1. Fr2SeBr6 (Fm-3m): r2SCAN with spin-orbit coupling ΔSO (r2SCAN+SOC) 0.250 eV, VBM spin splitting (r2SCAN) 0.000 meV, valence-band-edge Rashba constant calculated with r²SCAN 0.00 eV Å, spin splitting at the bottom of the conduction band with the r2SCAN meta-GGA 0.000 meV, CBM Rashba splitting parameter calculated with r²SCAN 0.00 eV Å